We ran PBEsol on AgCuZnGeS4 in I-4, tetragonal and found that its volume of the unit cell is 311.9 Å³ and its number of atoms in the cell is 16. When Co4Ag4Cu3Ru in Cm, monoclinic is calculated with MACE-MPA-0 (machine-learned potential), the volume of the unit cell is 337.9 Å³ and the number of atoms in the cell is 24. We ran PBEsol on rock-salt LaSb and found that its volume of the unit cell (Z = 4) is 268.4 Å³. We ran r2SCAN on BaAg2GaGe in I-4m2, tetragonal and found that its volume of the unit cell (Z = 2) is 238.8 Å³. We ran LDA on ZrNiSb in Pnma, orthorhombic and found that its volume of the unit cell (12 atoms) is 203.5 Å³. We ran LDA on B1 UAs and found that its volume of the unit cell (Z = 4) is 178.4 Å³ and its volume per atom is 22.31 Å³. When anhydrite (CaSO4) is calculated with r2SCAN, the volume of the unit cell (Z = 4) is 304.5 Å³. We ran EAM (force field) on FeCoNi2 in F-43m, cubic and found that its volume of the unit cell (Z = 4) is 180.9 Å³ and its volume per atom is 11.31 Å³. We ran r²SCAN+rVV10 on C3H9In in R-3, rhombohedral and found that its volume of the unit cell (hexagonal axes, 234 atoms) is 2588 Å³ and its volume per atom is 11.06 Å³. We ran PBEsol on ZnCoS2 in P-4m2 and found that its volume of the unit cell (Z = 1) is 70.04 Å³ and its volume per atom is 17.51 Å³. We ran PBEsol on GeHf2O6 in C222 and found that its volume of the unit cell (Z = 2) is 397.9 Å³. When HfTaV4 in F-43m, cubic is calculated with r2SCAN, the volume of the unit cell (Z = 4) is 373.2 Å³. When A15 V3Ga is calculated with vdW-DF3-opt1, the volume of the unit cell is 105.5 Å³, the number of atoms in the cell is 8 and the volume per atom is 13.18 Å³. We ran r²SCAN+U on Ca2Ni3O8 in C2/m, monoclinic and found that its volume of the unit cell is 287.3 Å³ and its number of formula units Z is 2. When MnCoAs2 in Pnnm is calculated with r2SCAN, the volume of the unit cell (Z = 2) is 124.2 Å³ and the volume per atom is 15.53 Å³. When Na2Ni(CO3)(SO4) in P21/m, monoclinic is calculated with r²SCAN+U, the volume of the unit cell is 301.7 Å³, the number of formula units Z is 2 and the volume per atom is 12.57 Å³. When SrPbHfTiO6 in Pmmm is calculated with PBEsol, the volume of the unit cell is 128.2 Å³ and the number of formula units Z is 1. We ran MS2 on Sr3Zn3Ge4O14 in P1 and found that its volume of the unit cell (Z = 1) is 345.6 Å³. We ran r2SCAN on ordered Ta0.5Nb0.5N in P-3m1, trigonal and found that its volume of the unit cell (8 atoms) is 85.76 Å³. When RbInGeCl6 in P21/c is calculated with r2SCAN, the volume of the unit cell (Z = 4) is 1085 Å³ and the volume per atom is 30.14 Å³. When Li3Au in Fm-3m, cubic is calculated with PBE, the volume of the unit cell is 252.2 Å³ and the number of atoms in the cell is 16. When MgHf4N5 in C2/m, monoclinic is calculated with r2SCAN, the volume of the unit cell is 227.4 Å³ and the number of atoms in the cell is 20. When Cs2TlAlCl6 in Fm-3m, cubic is calculated with revM06, the volume of the unit cell is 1248 Å³ and the number of atoms in the cell is 40. When MnPbAs in P4/nmm, tetragonal is calculated with PBE, the volume of the unit cell (6 atoms) is 132.3 Å³. When Ga4TiO8 in C2/m, monoclinic is calculated with PBEsol, the volume of the unit cell (26 atoms) is 291.8 Å³ and the volume per atom is 11.22 Å³. We ran PBE on ZnO and found that its volume of the unit cell (Z = 2) is 49.87 Å³. We ran PET-OMAD-S+D3(BJ) (machine-learned potential) on MgHgZn2O4 in Pmm2, orthorhombic and found that its volume of the unit cell is 101.8 Å³, its number of formula units Z is 1 and its volume per atom is 12.73 Å³. We ran r²SCAN+rVV10 on CoNbGe2 in P4/nmm, tetragonal and found that its volume of the unit cell (8 atoms) is 116.5 Å³ and its volume per atom is 14.56 Å³. When SiC4N4H10 in P21, monoclinic is calculated with r2SCAN, the volume of the unit cell (Z = 2) is 413.1 Å³. When NbW3 in Pm-3n, cubic is calculated with r2SCAN, the volume of the unit cell (8 atoms) is 133.5 Å³. When MnFe3GeTe2Br2 in P3m1, trigonal is calculated with r2SCAN, the volume of the unit cell is 214.2 Å³, the number of atoms in the cell is 9 and the volume per atom is 23.80 Å³. When Mg2CdO3 in P42/mmc is calculated with r²SCANh, the volume of the unit cell (Z = 2) is 195.0 Å³.